DFT results

Crystal  Symmetry  Case  experimental value  Theory  Result
AlB2-type ZrB2  -  +6.75% shear deformation between [11-20] and [1-100]  -  DFT (r2SCAN)  lowest optical phonon at the zone centre (negative if imaginary) 424.7 cm⁻¹
Ca3Cr2O8  C2  -  -  r²SCAN+U  energy above hull 52 meV/atom; density 3.61 g/cm³
tetragonal Sr4CaMg5  P4/mmm  -  -  DFT (r2SCAN)  interband ε2 (0.5 eV) 46; interband ε2 (0.75 eV) 16; interband ε2 (1 eV) 12; interband ε2 (1.25 eV) 8.9; interband ε2 (1.5 eV) 8.1; interband ε2 (2 eV) 11
tetragonal CaMg2Au2  I4/mmm  -  -  DFT (r2SCAN)  interband ε2 (3 eV) 3.9; interband ε2 (5 eV) 4.5
cubic Na2OsF7  Fd-3m  -  -  DFT (r2SCAN)  formation energy -2.44 eV/atom
half-Heusler LuPtSb  F-43m  121Sb Mössbauer spectrum  -  DFT (r2SCAN)  isomer shift against InSb (Sb) 1.78 mm/s; quadrupole coupling (Sb) 0.00 mm/s
triclinic Rb2Np3IrO12  P1  -  -  r²SCAN+U  electrons per atom (filled shells, Rb 4p) 6.0; band centre from the valence band top (filled shells, Rb 4p) -10.78 eV; electrons per atom (filled shells, Np 6d) 1.6; band centre from the valence band top (filled shells, Np 6d) -4.64 eV; electrons per atom (filled shells, Np 5f) 3.6; band centre from the valence band top (filled shells, Np 5f) -2.69 eV
Au6Ga2Al  C2/m  -  -  DFT (r2SCAN)  calculated band gap with spin-orbit coupling 0.00 eV
Na2Ga2S2TeSe  Pm  -  -  DFT (r2SCAN)  hole mass (harmonic mean over directions) 0.657 m_e
MgBeSn2P4  I-4  -  -  r²SCAN with spin–orbit coupling  undoped Seebeck coefficient (900 K) -84 μV/K
Zr2Pd2InBi  I-42d  holes  -  HSE06 with spin–orbit coupling  highest power factor over relaxation time (300 K) 10 ×10¹⁰ W/(m K² s); highest power factor over relaxation time (600 K) 29 ×10¹⁰ W/(m K² s); highest power factor over relaxation time (900 K) 45 ×10¹⁰ W/(m K² s)
orthorhombic Cu2ZnGeSe2S2  Pmn21  conduction-band electrons  -  HSE06 with spin–orbit coupling  Seebeck coefficient at 900 K (doping 1e+18 per cm³) -481 μV/K; Seebeck coefficient at 900 K (doping 1e+19 per cm³) -296 μV/K; Seebeck coefficient at 900 K (doping 1e+20 per cm³) -172 μV/K; Seebeck coefficient at 900 K (doping 1e+21 per cm³) -92 μV/K
monoclinic Ti6C3O2  C2/m  (110) facet, t_film = 13.0 Å  -  DFT (r2SCAN)  surface energy 2.83 J/m2
tetragonal MgNi5Sn  P4/mmm  -  -  DFT (r2SCAN)  density 7.783 g/cm³; mean distance to the nearest neighbour 2.512 Å; lattice constant a 3.534 Å; lattice constant c 7.457 Å; mean distance from the Ni site to its first shell of neighbours 2.536 Å
monoclinic B8O  Cm  -  -  DFT (r2SCAN)  density 2.57 g/cm³; energy above competing phases 20 meV/atom; cohesive energy 6.38 eV/atom
GaAsO4  Cmcm  -  GaAsO4 (P3121): formation enthalpy = -240.6 kcal/mol, or -1.739 eV/atom (298 K)  DFT (r2SCAN)  formation energy -1.63 eV/atom